DFT results

At the HSE06 level, a complex of P-site O and P-site Te (OP–TeP) in zinc-blende gallium monophosphide shows a binding energy (positive if they attract) (Fermi level at the valence band's top) of -0.16 eV.
At the r²SCAN+rVV10 level, rhombohedral K2NaInI6 in R3 shows a field gradient Vzz (Na) of 0.149 ×10²¹ V/m², a field gradient's asymmetry (Na) of 0.00, a quadrupole coupling size (Na) of 0.374 MHz, a highest NQR line (Na) of 0.187 MHz, a field gradient Vzz (In) of 0.34 ×10²¹ V/m² and a field gradient's asymmetry (In) of 0.00.
According to r2SCAN, orthorhombic GdRuCu in Imma has a unscreened plasma energy of free electrons of 4.16 eV, a least unscreened plasma energy over polarisations of 3.38 eV, a lowest plasmon of 13.28 eV, a plasmonic quality −ε1/ε2 at 633 nm of 0.05, a sunlight absorbed by an opaque piece of 39 % and a daylight through a 10 nm film of 18 %.
At the r²SCAN+rVV10 level, CuAu-type copper indium ditelluride (T = 300 K) shows a lattice thermal conductivity of 8.3 W/(m K), an isotopically pure lattice thermal conductivity of 8.4 W/(m K), a lattice thermal conductivity in 100 nm grains of 4.2 W/(m K), a lattice thermal diffusivity of 6.1 mm²/s, an isochoric heat capacity of 1.35 MJ/(m³ K) and a heat capacity weighted anharmonic linewidth percent of frequency of 1.5. Measurements on CuInTe2 (chalcopyrite, I-42d) find a thermal conductivity of 4.9 W/(m K) (300 K).
According to HSE06, monoclinic Ag2IrBr4F2 in C2/m has a theoretical least direct gap of 1.02 eV.
According to r²SCAN+U, triclinic CrSiF6 in P-1 (T = 600 K) has a frequency below which heat is carried in 100 nm grains (50%) of 75 cm-1 and a frequency below which heat is carried in 100 nm grains (90%) of 663 cm-1.
At the r²SCAN with HSE06's shift level, amorphous Ga27Sb10Ge8Te55 (remark: a learned potential made the glass) shows a refractive index at 1550 nm of 3.998.
According to r2SCAN, orthorhombic VRuRhIr in Pmmm has a resistivity times mean free path along worst axis of 7.99 ×10⁻¹⁶ Ω m².
At the r2SCAN level, tetragonal CdPdAu6 in I4/mmm shows a lowest optical phonon at the zone centre (negative if imaginary) of 50.95 cm⁻¹.
At the HSE06 level, orthorhombic AgMnZrS4 in Imma (remark: not the ground state) shows a largest spin moment on one atom of 4.167 μB.
According to r²SCAN+rVV10, orthorhombic Ba2CuAsP in Pmmn has an interband ε2 (0.5 eV) of 9.7, an interband ε2 (0.75 eV) of 8.9, an interband ε2 (1 eV) of 4.0, an interband ε2 (1.25 eV) of 2.0, an interband ε2 (1.5 eV) of 8.2 and an interband ε2 (2 eV) of 6.0.
According to an independent-particle absorption spectrum (r²SCAN, shifted to HSE06's gap), triclinic BaGa2SiS6 in P1 has a theoretical height of the onset of absorption above the band gap of 0.47 eV, a birefringence at 589 nm of 0.050 and a refractive index at 589 nm of 2.36.